1. KDyMgCl6 (P-31c): r²SCAN+rVV10 shifted to the HSE06 gap refractive index at 589 nm (across c) 1.68, refractive index at 589 nm (along c) 1.66
2. monoclinic K2 Pa1 Se4 Sr1 (#10): r²SCAN+rVV10 shifted to the HSE06 gap refractive index at 589 nm (at 37° from c) 2.10, refractive index at 589 nm (along b) 2.22, refractive index at 589 nm (at 19° from a) 2.25
3. K4La3PuO8 (R-3m): r²SCAN shifted to the HSE06 gap refractive index at 589 nm (across c) 1.96, refractive index at 589 nm (along c) 1.82
4. monoclinic barium orthoborate (#12): r²SCAN shifted to the HSE06 gap refractive index at 589 nm (at 11° from c) 1.74, refractive index at 589 nm (along b) 1.79, refractive index at 589 nm (at 17° from a) 1.81; vs experiment: Ba3(BO3)2 (phase not stated): refractive index 1.768 (at 589 nm, greatest principal value)
5. trigonal Cl12 Mo2 W1 (#162): r²SCAN+U+rVV10 shifted to the HSE06 gap refractive index at 589 nm (across c) 2.68, refractive index at 589 nm (along c) 2.38
6. Rb2AgBi (Cmcm): r²SCAN shifted to the HSE06 gap + SOC refractive index at 589 nm (along a) 2.87, refractive index at 589 nm (along b) 4.49, refractive index at 589 nm (along c) 3.85
7. AgInGeSe4 (I-4): r²SCAN+rVV10 shifted to the HSE06 gap refractive index at 589 nm (across c) 3.08, refractive index at 589 nm (along c) 2.96
8. orthorhombic LiBF4·H2O (#52): r²SCAN shifted to the HSE06 gap refractive index at 589 nm (along a) 1.37, refractive index at 589 nm (along b) 1.35, refractive index at 589 nm (along c) 1.37